First-principles data

Task: estimate the r2SCAN result for monoclinic Cs2AgAuO2 (C2/m).
Answer: net magnetic moment 0.00 μB/formula unit

Q: What does r2SCAN+U give for hexagonal KMnP3O9 (P-6c2)?
A: The net moment per formula unit is 0.00 μB.

Q: What does PBE give for hexagonal EuCo2Al9 (P6/mmm)?
A: The net magnetic moment is 6.99 μB/formula unit.

Task: estimate the PBE result for LiBOF2 (Pna21).
Answer: magnetic moment 0.00 μB per formula unit